Computed values

Sr2CaBr6 (C2/m) / PBEsol+D3(BJ) / volume of the conventional unit cell (Z = 2) 568.8 Å³ / volume per atom 31.60 Å³
LiPrP (P4/nmm) / r2SCAN+rVV10 / volume of the conventional unit cell (Z = 2) 119.4 Å³ / volume per atom 19.90 Å³
GaSbO4 (C2/m) / r2SCAN / volume of the conventional unit cell 298.7 Å³ / number of atoms in the cell 24
CsCuZrS3 (Cmcm) / revTPSS / volume of the conventional unit cell 570.5 Å³ / number of atoms in the cell 24 / volume per atom 23.77 Å³